PbMgSe₂ in R-3m by PBE -> effective mass of electrons 0.25 m_e
Rb2Sn2O3 in R-3m by r²SCAN -> effective mass of electrons 0.47 m_e
c-BN, +3% biaxial strain in the (110) plane by PBEsol -> effective mass of electrons 0.38 m_e
RbNa3O2 in P-3m1, on the lattice of RbAg3O2 by PBE+D3 (remark: doubtful: the gap is so narrow that the bands may be inverted) -> effective mass of electrons 0.22 m_e